Calculated properties

monoclinic NO₂, P = 2 GPa / HSE06+D3 / lowest zone-center optical phonon frequency (negative if imaginary) 60.07 cm^-1
Y₃Pd₂ intermetallic [No. 127] / MEAM (force field) / lowest zone-center optical phonon frequency (negative if imaginary) 96.39 cm^-1
Cu₂CdGeS₂Se₂ [No. 42], (001) plane strained biaxially by -2.4% / HSE06 / lowest zone-center optical phonon frequency (negative if imaginary) 54.47 cm^-1
paramontroseite VO2 [Pnma], +1.2% biaxial strain in the (010) plane / r2SCAN / lowest zone-center optical phonon frequency (negative if imaginary) 39.02 cm^-1
Sr₂Ga₂Al intermetallic [No. 71] / HSE06 / lowest zone-center optical phonon frequency (negative if imaginary) 73.43 cm^-1
chalcopyrite AgAlS₂, (001) plane strained biaxially by +2.4% / PBEsol / lowest zone-center optical phonon frequency (negative if imaginary) 34.21 cm^-1 / orientation-averaged phonon thermal conductivity at 300 K 1.065 W m-1 K-1 / in-plane (⊥ c) lattice thermal conductivity at 300 K 1.128 W m-1 K-1 / κ_L,c(300 K) 0.939 W m-1 K-1 / average κ_L at 300 K (isotopically pure) 1.068 W m-1 K-1
yttrium titanium gold germanide (YTiAu₂Ge₂) [No. 156] / PBEsol / lowest zone-center optical phonon frequency (negative if imaginary) 35.70 cm^-1
lanthanum niobium sulfide (LaNbS₄) [No. 13] / PBEsol / lowest zone-center optical phonon frequency (negative if imaginary) 61.52 cm^-1
LaRh₂Si₂N [No. 139], (100) plane strained biaxially by +3% / PBEsol / lowest zone-center optical phonon frequency (negative if imaginary) 95.13 cm^-1
NbVPd10 [C2/m] / PET-OMat-S (machine-learned potential) / lowest zone-center optical phonon frequency (negative if imaginary) 67.86 cm^-1
tetragonal Bi₂Pd / r2SCAN / lowest zone-center optical phonon frequency (negative if imaginary) 35.68 cm^-1
AsO₂ [No. 229] / rVV10 / lowest zone-center optical phonon frequency (negative if imaginary) 85.47 cm^-1